Task: estimate the DFT-LDA result for In4GaAs5 (space group #119).
Answer: conventional cell volume 530.4 Å³ and number of formula units Z 2

Task: estimate the mBEEF result for SrAg5 (space group #216).
Answer: conventional cell volume 509.6 Å³ and number of atoms in the cell 24

Q: What does MACE-MPA-0 (machine-learned potential) give for In2Al3BN6 (space group #156)?
A: The conventional cell volume is 138.6 Å³ and the number of formula units Z is 1.

Q: What does r2SCAN meta-GGA give for K3NaMo2O8 (space group P-3m1)?
A: The conventional cell volume is 237.2 Å³ and the number of formula units Z is 1.

Task: estimate the PET-OMat-S (machine-learned potential) result for MgGeN2 (space group #156).
Answer: conventional cell volume 49.34 Å³, number of formula units Z 1 and volume per atom 12.34 Å³

Task: estimate the r2SCAN meta-GGA result for Sr2PdAu (space group #11).
Answer: conventional cell volume 227.1 Å³, number of atoms in the cell 8 and volume per atom 28.39 Å³

Task: estimate the DFT (PBEsol) result for NaCu3S3 (space group #187).
Answer: conventional cell volume 232.1 Å³, number of formula units Z 2 and volume per atom 16.58 Å³

Q: What does r2SCAN meta-GGA give for CdBe15S16 (space group #217)?
A: The conventional cell volume (64 atoms) is 961.9 Å³.

Task: estimate the GFN1-xTB (tight binding) result for ordered Ga0.5Al0.5P (space group #25).
Answer: conventional cell volume (12 atoms) 263.3 Å³ and volume per atom 21.94 Å³

Q: What does SevenNet-l3i5 (machine-learned potential) give for SnCl2 (space group #11)?
A: The conventional cell volume (Z = 2) is 190.1 Å³.

Q: What does DFT (PBEsol) give for Hf5VRu4 (space group #123) (remark: not the ground state; doubtful)?
A: The conventional cell volume (Z = 1) is 166.2 Å³.

Task: estimate the DFT (PBEsol) result for PbBr2 (space group #225).
Answer: conventional cell volume 384.5 Å³ and number of formula units Z 4

Task: estimate the HSE06 hybrid DFT result for Sr2Mn2O4Se (space group Pnma).
Answer: conventional cell volume 615.2 Å³, number of atoms in the cell 36 and volume per atom 17.09 Å³

Task: estimate the r2SCAN meta-GGA result for Th7Ir3 (space group #186).
Answer: conventional cell volume 554.4 Å³ and number of atoms in the cell 20

Task: estimate the r2SCAN meta-GGA result for YInAlN3 (space group P3m1).
Answer: conventional cell volume (Z = 1) 71.05 Å³

Task: estimate the r2SCAN meta-GGA result for TlBiS2 (space group #166).
Answer: conventional cell volume (hexagonal axes) 327.6 Å³ and number of atoms in the cell 12

Task: estimate the MACE-MPA-0 (machine-learned potential) result for Ca3SbBr3 (space group #221).
Answer: conventional cell volume 230.7 Å³, number of formula units Z 1 and volume per atom 32.96 Å³

Q: What does DFT (PBEsol) give for B1 YS?
A: The conventional cell volume is 162.7 Å³ and the number of formula units Z is 4.

Task: estimate the PET-OMat-S (machine-learned potential) result for Au2ZnIn2Se4S (space group Cm).
Answer: conventional cell volume (Z = 2) 535.3 Å³ and volume per atom 26.77 Å³

Q: What does PET-OMat-S (machine-learned potential) give for ZrTiSi2 (space group Pmmm)?
A: The conventional cell volume is 65.93 Å³ and the number of formula units Z is 1.

Q: What does r2SCAN meta-GGA give for Na3Mn2Co2P4 (space group #107)?
A: The conventional cell volume is 357.5 Å³, the number of atoms in the cell is 22 and the volume per atom is 16.25 Å³.

Q: What does DFT (PBEsol) give for SnSiGeN4 (space group #11)?
A: The conventional cell volume is 181.9 Å³ and the number of atoms in the cell is 14.

Task: estimate the DFT (PBEsol) result for Nb2WCN2 (space group #38).
Answer: conventional cell volume (Z = 2) 127.2 Å³

Q: What does r2SCAN+rVV10 give for YNi4Ge (space group #65)?
A: The conventional cell volume is 163.0 Å³ and the number of atoms in the cell is 12.